Computed values

[BEEF-vdW] CrFe3Ir4 (space group I4/mmm): total magnetic moment per formula unit = 5.17 μB
[r2SCAN] Au3 Ga2 Y1 (space group C2/m, No. 12): magnetic moment = 0.00 μB/formula unit
[r2SCAN] Co1 Ni4 Y1 (space group Cmmm, No. 65): total magnetic moment = 3.17 μB/formula unit
[r2SCAN] F7 O2 Rb3 V2 (space group C2/c, No. 15) (remark: another spin order may be lower): total spin moment = 2.00 μB/formula unit
[HSE06] Cu1 Fe2 Se4 (space group C2/m, No. 12) (remark: another spin order may be lower): net magnetic moment = 5.01 μB per formula unit
[r2SCAN] cobalt diarsenide (space group Pbca, No. 61): net moment per formula unit = 0.00 μB
[r2SCAN+rVV10] Ag1 B1 Hg2 Se4 (space group I-42m, No. 121): magnetic moment per formula unit = 0.00 μB
[r2SCAN+rVV10] Al1 O3 S1 Sb1 (space group P-1, No. 2): magnetic moment = 0.00 μB/formula unit
[r2SCAN+rVV10] Bi1 Br1 O5 Te2 (space group Cm, No. 8): net magnetic moment = 0.00 μB/formula unit
[r2SCAN] Li4SiS4 (space group Pnma): net moment per formula unit = 0.00 μB
[r2SCAN] Hf1 Ni10 Zr1 (space group Pmmm, No. 47): net moment per formula unit = 3.08 μB
[PBE] Gd2 Pd3 Rh1 Sn2 (space group Pn-3m, No. 224): total magnetic moment = 0.00 μB per formula unit
[HSE06] Cr1 Hf2 Pt1 (space group P4/mmm, No. 123): total spin moment = 1.05 μB/formula unit
[r2SCAN] Ba1 La1 Na1 O5 Si1 (space group Ima2, No. 46): net moment = 0.00 μB/formula unit
[PBE] Cu1 Mn2 S4 Sc1 (space group P4/mmm, No. 123) (remark: another spin order may be lower): total spin moment = 2.57 μB/formula unit
[rMS-RPBEl] Cu1 Ga1 Hf1 Sc1 (space group F-43m, No. 216): net magnetic moment = 0.00 μB/formula unit